Simulation summary

GGA-PBEsol gives a (0 1 0)-oriented surface of monoclinic Sn$_{2}$GeSi in Pm, #6 (H-capped slab of thickness 14.8 Å) an excess energy per unit surface area vs. the bulk and free H$_{2}$ molecules of 0.271 J/m2.